Calculated properties

PBE0 run on triclinic Ba₇Bi(O₂)₈ (P1) finished: formation energy = -1.7 eV/atom